First-principles data

| compound | space group | method | result |
|---|---|---|---|
| hexagonal NiZn2In | P63/mmc, No. 194 | DFT-r2SCAN | unit-cell volume (Z = 2) 124.2 Å³ |
| tetragonal Y4MgRu3 | P4/mmm, No. 123 | DFT-r2SCAN | unit-cell volume 168.0 Å³; number of formula units Z 1 |
| tetragonal MoPt5Cu4 | P4/mmm, No. 123 | DFT-PBEsol | unit-cell volume 135.9 Å³; number of atoms in the cell 10 |
| tetragonal scheelite BiVO4 | - | DFT-PBEsol | unit-cell volume 301.8 Å³; number of formula units Z 4; volume per atom 12.58 Å³ |
| tetragonal Cu2VS4 | P-42m, No. 111 | r²SCAN+D3(BJ) | unit-cell volume (7 atoms) 141.7 Å³; volume per atom 20.25 Å³ |
| trigonal Sn2SSe3 | P3m1, No. 156 | MACE-MPA-0+D3(BJ) (machine-learned potential) | unit-cell volume 149.8 Å³; number of formula units Z 1 |
| tetragonal ordered ZnSe0.5Te0.5 | P-4m2, No. 115 | DFT-PBE | unit-cell volume (4 atoms) 106.0 Å³ |
| monoclinic ZrVMo2 | P2/m, No. 10 | DFT-r2SCAN | unit-cell volume 65.60 Å³; number of formula units Z 1; volume per atom 16.40 Å³ |
| Nb2CN | P4/mmm | DFT-r2SCAN | unit-cell volume (4 atoms) 43.93 Å³ |
| Sr2BiRuO6 | C2/m | DFT-r2SCAN | unit-cell volume 286.0 Å³; number of atoms in the cell 20 |
| InGa3P2Sb2 | P-4m2 | PET-OMat-S (machine-learned potential) | unit-cell volume 213.4 Å³; number of formula units Z 1 |
| monoclinic Rb8WMo8Sb6TeO48 | C2, No. 5 | HSEsol | unit-cell volume (144 atoms) 2151 Å³; volume per atom 14.94 Å³ |
| chalcopyrite CuGaSe2 | - | DFT (LDA) | unit-cell volume 335.6 Å³; number of formula units Z 4 |
| tetragonal In4GaN5 | I-4, No. 82 | DFT-r2SCAN | unit-cell volume 293.1 Å³; number of formula units Z 2 |
| elpasolite Rb2NaScF6 | - | DFT-r2SCAN | unit-cell volume (40 atoms) 628.2 Å³ |
| triclinic CuFeOF3 | P-1, No. 2 | r²SCAN+rVV10 | unit-cell volume (12 atoms) 132.4 Å³ |
| CaYbCo4Ge4 | Cmmm | rev-vdW-DF2 | unit-cell volume (20 atoms) 318.9 Å³ |
| Ba3TaAs5 | P63/m | DFT-r2SCAN | unit-cell volume 506.5 Å³; number of formula units Z 2 |
| orthorhombic Ca4Ti3O10 | Pmc21, No. 26 | DFT-HSE06 | unit-cell volume (Z = 4) 790.2 Å³ |
| rhombohedral ScZr4Ni5Sn5 | R3m, No. 160 | DFT-PBE | unit-cell volume (hexagonal axes) 873.0 Å³; number of atoms in the cell 45 |
| Ca3As2P | P-62m | DFT-HSE06 | unit-cell volume 307.7 Å³; number of formula units Z 2; volume per atom 25.64 Å³ |
| trigonal SnZrSSe3 | P3m1, No. 156 | optB88-vdW | unit-cell volume 154.9 Å³; number of formula units Z 1; volume per atom 25.82 Å³ |
| orthorhombic TaFe2B4 | Immm, No. 71 | DFT-PBEsol | unit-cell volume (Z = 2) 117.3 Å³ |
| rhombohedral KCl3 | R-3m, No. 166 | DFT-PBEsol | unit-cell volume (hexagonal axes) 461.0 Å³; number of atoms in the cell 12; volume per atom 38.42 Å³ |